PBEsol predicts that Sn2WTeS8 in No. 25 (remark: doubtful: the cells may differ in a second way, such as a distortion that only some of them made, so their differences needn't come from the stated change) has a volume of the conventional unit cell of 268.6 Å³ and a number of atoms in the cell of 12. PET-MAD-S 1.6 (machine-learned potential) predicts that In3BP4 in P-43m has a volume of the unit cell (Z = 1) of 171.1 Å³. r2SCAN+rVV10 predicts that Cs2(SH)(SeH) in No. 84 has a cell volume V (Z = 4) of 634.8 Å³. HSE06+D3 gives BiSeCl in No. 11 a volume of the unit cell of 184.2 Å³, a number of atoms in the cell of 6 and a volume per atom of 30.70 Å³. r²SCAN gives the Ca-Ti-Rh compound CaTi4Rh5 in No. 123 a unit cell volume (10 atoms) of 158.8 Å³. LDA gives the cobalt nitride Co2N in No. 136 a unit-cell volume of 52.42 Å³, a number of formula units Z of 2 and a volume per atom of 8.736 Å³. r²SCAN predicts that the lanthanum yttrium manganese silicide LaYMn4Si4 in No. 123 has a cell volume (10 atoms) of 176.6 Å³. MACE-MPA-0+D3(BJ) (machine-learned potential) predicts that beta-SnS in No. 63 has a cell volume V (8 atoms) of 189.9 Å³. HSE06+D3 gives SbS2 in No. 12 a unit cell volume (Z = 8) of 583.3 Å³. r²SCAN predicts that the Ta-Rh-Zn compound TaRh2Zn in No. 139 has a volume of the unit cell of 116.1 Å³ and a number of formula units Z of 2. r²SCAN predicts that the strontium nickel germanide Sr2NiGe2 in No. 12 has a unit cell volume of 483.6 Å³ and a number of atoms in the cell of 20. r²SCAN gives Be2Al5Si2As9 in C2 a conventional cell volume of 3046 Å³ and a number of atoms in the cell of 144. HSE12s+SOC gives the In-Sn-Pb compound In7SnPb in No. 149 a cell volume V (Z = 1) of 245.6 Å³. PBEsol gives Pb4S3Te in R3m a unit cell volume (hexagonal axes) of 775.1 Å³, a number of atoms in the cell of 24 and a volume per atom of 32.30 Å³. r²SCAN gives the lithium gallium hydride Li3GaH6 in No. 148 a cell volume V (hexagonal axes, 60 atoms) of 524.4 Å³. r²SCAN gives the aluminum chromium vanadium selenide AlCr3VSe8 in No. 160 a cell volume (hexagonal axes) of 840.5 Å³ and a number of formula units Z of 3.